Calculated properties

crystal, symmetry, method, result
Rh2CdGa3, No. 69, HSE06, unit cell volume 429.6 Å³; number of atoms in the cell 24; volume per atom 17.90 Å³
WAlO4, No. 12, PBEsol, unit cell volume (Z = 4) 237.8 Å³